| Crystal | Space group | System | Functional | Result |
|---|---|---|---|---|
| HfCr₃GaSe₈ | R3m | at 600 K | r²SCAN | cubic forces at classical thermal displacements percent of harmonic 24; four phonon percent of heat carrying phonons scattering 7; tunnelling percent of conductivity 4 |
| CrInF₆ | R-3 | - | r2SCAN+U | energy above hull 0.0 meV/atom; density 4.46 g/cm³ |
| Ca4SbBr5 | C2/m | - | r2SCAN+rVV10 | mean Bader charge (Ca) 1.51 e; mean Bader charge (Sb) -1.93 e; mean Bader charge (Br) -0.82 e |
| SnHgCu₂S₄ | I-42m | - | r²SCAN | states at Fermi level with spin-orbit coupling 0.002 per eV per atom |